- ilmenite-type zinc metagermanate in R$\bar{3}$, -2.4% equibiaxial strain in (0001): r²SCAN (remark: without LO-TO splitting) highest optical phonon frequency at Γ 737 cm-1
- LiCaSn(11$\bar{2}$0) slab in P$\bar{6}$m2, thickness t = 7.3 Å: PBEsol work function Φ 3.55 eV
- a-SiC$_{0.786}$ (2.342 g/cm3): r2SCAN+rVV10 (remark: a learned potential made the glass; this method failed its lab check; its conductivities tend to be low) Allen–Feldman thermal conductivity κ$_{AF}$ at T = 600 K 1.06 W m-1 K-1
- CoMnCr4S8 in F-43m: HSE06 calculated band gap 1.97 eV